When Li8S3O (#221) is calculated with DFT (r2SCAN) (remark: doubtful: it includes the strain energy of another functional's geometry), the ΔH_mix relative to Li2O (Fm-3m) and Li2S (Fm-3m) is 87.89 meV per atom.
We ran rSCAN on Li8SO3 (#221) (remark: doubtful: it includes the strain energy of another functional's geometry) and found that its ΔH_mix relative to Li2O (Fm-3m) and Li2S (Fm-3m) is 117.5 meV per atom.